1. orthorhombic Sr$_2$GaTiS$_5$ (space group Cmc2$_1$): r2SCAN mean Bader basin volume (Sr) 18.4 Å³, mean Bader basin volume (Ga) 12.1 Å³, mean Bader basin volume (Ti) 10.5 Å³, mean Bader basin volume (S) 28.4 Å³